{"formula": "ordered Hf0.75Zr0.25N", "sg": "P2/m, no. 10", "xc": "PET-OMAD-S (machine-learned potential)", "cell volume V (8 atoms) [Å³]": 91.77, "volume per atom [Å³]": 11.47}
{"formula": "Mg4ZnS4Se", "sg": "R3m", "xc": "SevenNet-0 (machine-learned potential)", "cell volume V (hexagonal axes) [Å³]": 696.1, "number of atoms in the cell": 30}
{"formula": "AlGa2As3", "sg": "I-4m2", "xc": "GGA-PBEsol", "cell volume V [Å³]": 273.5, "number of atoms in the cell": 12, "volume per atom [Å³]": 22.79}
{"formula": "Ca6Cd2N", "sg": "Fm-3m", "xc": "r²SCAN", "cell volume V [Å³]": 1030, "number of atoms in the cell": 36}
{"formula": "Zr2CN", "sg": "P4/mmm", "xc": "rev-vdW-DF2", "cell volume V (4 atoms) [Å³]": 49.87, "volume per atom [Å³]": 12.47}
{"formula": "Zr3Pb", "sg": "Pm-3n", "xc": "r²SCAN", "cell volume V (8 atoms) [Å³]": 183.4}
{"formula": "Ba3RhN3", "sg": "Cmcm, no. 63", "xc": "GGA-PBEsol", "cell volume V (Z = 4) [Å³]": 569.0, "volume per atom [Å³]": 20.32}
{"formula": "ZrTaNi4Si4", "sg": "Cmmm", "xc": "HSE", "cell volume V [Å³]": 260.5, "number of atoms in the cell": 20, "volume per atom [Å³]": 13.03}